DFT results

CuFe3(PO4)4 in Pm, #6 by r2SCAN+U → cell volume 269.8 Å³, number of formula units Z 1
(C4H5O2N3)(NH3) in P1, #1 by HSE06+D3 → unit-cell volume 161.3 Å³, number of atoms in the cell 18
ScMgZrTi in P4mm by DFT (r2SCAN) → volume of the unit cell (Z = 1) 87.60 Å³
CsNaCl2 in P4/nmm by DFT (PBEsol) → unit-cell volume 258.1 Å³, number of formula units Z 2, volume per atom 32.26 Å³
LaTaO4 in P2/c by hybrid DFT (HSE06) → conventional cell volume 165.1 Å³, number of atoms in the cell 12, volume per atom 13.76 Å³
LaZn3In in I4mm, #107 by DFT (r2SCAN) → volume of the conventional unit cell 212.0 Å³, number of formula units Z 2
Sc2InN3 in P3m1, #156 by SevenNet-l3i5+D3(BJ) (machine-learned potential) → unit cell volume (6 atoms) 88.77 Å³, volume per atom 14.79 Å³
Al3P2As in Imm2, #44 by GFN1-xTB (tight binding) → unit cell volume 257.0 Å³, number of atoms in the cell 12